First-principles data

## Au2LaSi2 (space group I4/mmm)
DFT-HSE06 results
electronic density of states near the Fermi level (within about 0.2 eV): 0.218 states/eV per atom

## Hg3Sr (space group P6_3/mmc)
DFT-r2SCAN results
density of states at the Fermi level with spin-orbit coupling: 0.50 per eV per atom